AsInTa (C2) by DFT (PBEsol) => conventional cell volume 337.9 Å³, number of formula units Z 6, volume per atom 18.77 Å³
AgHgRbTe2 (Cccm) by HSEsol => conventional cell volume 638.6 Å³, number of formula units Z 4
InNNa (P63/mmc) by r2SCAN meta-GGA => conventional cell volume 233.5 Å³, number of atoms in the cell 12
Cd5Se4Te (R-3m) by HSE06 hybrid DFT => conventional cell volume (hexagonal axes) 718.8 Å³, number of formula units Z 3, volume per atom 23.96 Å³
ZnGaAlO4 (R3m) by DFT-LDA => conventional cell volume (hexagonal axes) 212.7 Å³, number of atoms in the cell 21
GaRh2SnY (P4/nmm) by DFT (PBEsol) => conventional cell volume (Z = 2) 189.5 Å³
Co6Si5Ti (Cmmm) by HSEsol => conventional cell volume 254.9 Å³, number of atoms in the cell 24
MoTa2W2 (I4mm) by EAM (force field) => conventional cell volume 165.7 Å³, number of atoms in the cell 10
InSbSe2 (R-3m) by LAK => conventional cell volume (hexagonal axes) 363.0 Å³, number of formula units Z 3
BiInS3 (Pnma) by r2SCAN+rVV10 => conventional cell volume 475.0 Å³, number of formula units Z 4
HgMn3S3Se (Pm) by PET-OMat-S+D3(BJ) (machine-learned potential) => conventional cell volume (Z = 1) 185.5 Å³
HfMoSi6Ti (P2) by r2SCAN meta-GGA => conventional cell volume 129.7 Å³, number of formula units Z 1, volume per atom 14.41 Å³
O4TiU (P2/c) by r2SCAN meta-GGA => conventional cell volume 145.6 Å³, number of atoms in the cell 12
O4TiZr (P-4m2) by DFT (PBE) => conventional cell volume (6 atoms) 65.19 Å³, volume per atom 10.86 Å³
As2Cr3O2Sr2 (I4/mmm) by r2SCAN meta-GGA => conventional cell volume (18 atoms) 306.2 Å³
CMn2Mo2Nb (P41212) by r2SCAN meta-GGA => conventional cell volume (24 atoms) 331.7 Å³
CoHoPdSn3 (Pbcm) by DFT (PBE) => conventional cell volume 504.7 Å³, number of formula units Z 4
AgSi2V (P4/mmm) by AM05 => conventional cell volume 56.84 Å³, number of formula units Z 1
BaAu6Ge (R-3m) by MACE-MPA-0 (machine-learned potential) => conventional cell volume (hexagonal axes) 566.2 Å³, number of formula units Z 3
TaNb5C3S6 (Cm) by HSE06+D3(BJ) => conventional cell volume (Z = 2) 445.3 Å³
AlBr2P2Sb (P2/m) by DFT (PBEsol) => conventional cell volume 139.9 Å³, number of formula units Z 1
AgCuGeS4Sr (I-4) by HSE06+D3 => conventional cell volume (16 atoms) 326.1 Å³
AuCu4In (Cmmm) by DFT (PBEsol) => conventional cell volume 165.0 Å³, number of atoms in the cell 12, volume per atom 13.75 Å³
GeIrO4 (P-421m) by r2SCANh => conventional cell volume 118.9 Å³, number of formula units Z 2
KRb3Ag4Se4 (I4mm) by r2SCAN meta-GGA => conventional cell volume 667.0 Å³, number of atoms in the cell 24, volume per atom 27.79 Å³
O6Tl2W (P-1) by HSE06 hybrid DFT => conventional cell volume 241.2 Å³, number of atoms in the cell 18
CaF6MgSn (P312) by r2SCAN meta-GGA => conventional cell volume 135.1 Å³, number of atoms in the cell 9
BiCs3CuRb2Sb (R3m) by HSE06 hybrid DFT => conventional cell volume (hexagonal axes, Z = 3) 1058 Å³
Al3Hf2Ir (Ama2) by r2SCAN meta-GGA => conventional cell volume (24 atoms) 398.4 Å³, volume per atom 16.60 Å³
Mn6NiPt (P4/mmm) by DFT (PBEsol) => conventional cell volume 87.77 Å³, number of atoms in the cell 8, volume per atom 10.97 Å³
InSe3Y (R3m) by PET-MAD-S 1.6+D3(BJ) (machine-learned potential) => conventional cell volume (hexagonal axes) 430.7 Å³, number of formula units Z 3, volume per atom 28.71 Å³
Hf7N8Nb (Fm-3m) by r2SCAN meta-GGA => conventional cell volume (64 atoms) 736.0 Å³